First-principles data

Formula & Method & Remark & Result \\
\hline
Cmcm BaCu$_4$S$_3$(010) on top of P6$_3$/mmc InSe(0001) & r²SCAN+rVV10 & - & ideal work of separation (W$_{sep}$) 0.35 J/m^2; minimum atom–atom distance between film and substrate 3.43 Å; dipole-induced potential shift at the interface -1.17 eV \\
Os(0001) on a polar orthorhombic hafnia-structured ZrO$_2$(210) substrate & r²SCAN+rVV10 & this method failed a lab check: a work of adhesion's change between two substrates & separation work 1.53 J/m^2; metal–substrate work of adhesion W$_a$ (not exceeding 2σ_metal) 1.53 J/m^2; wetting angle 125 degrees \\
Ta(110) on a polar orthorhombic hafnia-structured ZrO$_2$(210) substrate & r²SCAN+rVV10 & this method failed a lab check: a work of adhesion's change between two substrates & separation work 1.84 J/m^2; metal–substrate work of adhesion W$_a$ (not exceeding 2σ_metal) 1.84 J/m^2; wetting angle 111 degrees \\
P2$_1$ Te$_2$O$_5$(001) on top of Cmc2$_1$ Si$_2$N$_2$O(110) & r²SCAN+rVV10 & - & ideal work of separation (W$_{sep}$) 2.48 J/m^2; minimum atom–atom distance between film and substrate 1.64 Å; dipole-induced potential shift at the interface 0.45 eV \\
P4$_2$/mnm GeO$_2$(100) on top of F-43m BeSe(110) & r²SCAN+rVV10 & - & ideal work of separation (W$_{sep}$) 0.93 J/m^2; minimum atom–atom distance between film and substrate 1.50 Å; dipole-induced potential shift at the interface 0.02 eV \\
CuAu(101) on a β-gallia-structured Ga$_2$O$_3$(100) substrate & r²SCAN+rVV10 & this method failed a lab check: a work of adhesion's change between two substrates & separation work 0.79 J/m^2; metal–substrate work of adhesion W$_a$ (not exceeding 2σ_metal) 0.79 J/m^2; wetting angle 116 degrees \\
Fm-3m LiF(100) on top of I4/mmm Ca$_4$P$_2$O(001) & r²SCAN+rVV10 & - & ideal work of separation (W$_{sep}$) 0.433 J/m^2; minimum atom–atom distance between film and substrate 2.55 Å; dipole-induced potential shift at the interface -0.897 eV \\
Fm-3m Cu(111) on F-43m BAs(111)B & r²SCAN+rVV10 & this method failed a lab check: work of separation & ideal work of separation (W$_{sep}$) 2.04 J/m^2 \\
Ag(111) on a corundum-structured Ga$_2$O$_3$(01−12) substrate & r²SCAN+rVV10 & this method failed a lab check: a work of adhesion's change between two substrates & separation work 1.06 J/m^2; metal–substrate work of adhesion W$_a$ (not exceeding 2σ_metal) 1.06 J/m^2; wetting angle 98 degrees \\
CuZn(110) on a LiYF$_4$(101) substrate & r²SCAN+rVV10 & this method failed a lab check: a work of adhesion's change between two substrates & separation work 0.42 J/m^2; metal–substrate work of adhesion W$_a$ (not exceeding 2σ_metal) 0.42 J/m^2; wetting angle 138 degrees \\
Im-3m W(100) on top of I4$_1$/amd WB(001) & r²SCAN+rVV10 & - & ideal work of separation (W$_{sep}$) 6.44 J/m^2; minimum atom–atom distance between film and substrate 2.36 Å; interfacial contact potential -0.424 eV \\
F-43m GaN(110) on top of P-4m2 CdZnTe$_2$(100) [zincblende (110)] & r²SCAN+rVV10 & - & ideal work of separation (W$_{sep}$) 0.957 J/m^2; minimum atom–atom distance between film and substrate 2.02 Å; dipole-induced potential shift at the interface -0.0364 eV \\
P4/nmm SnO(001) on Fdd2 Ag2O3(010) & r²SCAN+rVV10 & - & ideal work of separation (W$_{sep}$) 3.88 J/m^2; minimum atom–atom distance between film and substrate 1.97 Å; dipole-induced potential shift at the interface -1.88 eV \\
I4/mcm CuAl$_2$(110) on top of I4/mcm Ta$_2$Ni(110) & r²SCAN+rVV10 & - & ideal work of separation (W$_{sep}$) 4.81 J/m^2; minimum atom–atom distance between film and substrate 2.69 Å; interfacial contact potential 0.52 eV \\
P4/nmm HfSiS(001) on top of P-6m2 WN(0001) & r²SCAN+rVV10 & - & ideal work of separation (W$_{sep}$) 2.14 J/m^2; minimum atom–atom distance between film and substrate 2.39 Å; interfacial contact potential -0.55 eV \\
P6/mmm TaB$_2$(0001) on top of P-62m Pd$_2$Si(0001), lattice match 2 & r²SCAN+rVV10 & - & ideal work of separation (W$_{sep}$) 4.23 J/m^2; minimum atom–atom distance between film and substrate 2.58 Å; interfacial contact potential 0.386 eV \\